At the r2SCAN+U level, Mg3MnO4 in Cmmm shows a cell volume (Z = 2) of 156.0 Å³.
According to r2SCAN+rVV10, C15H8BrNS2 in P-1 has a unit cell volume of 632.3 Å³, a number of formula units Z of 2 and a volume per atom of 11.71 Å³.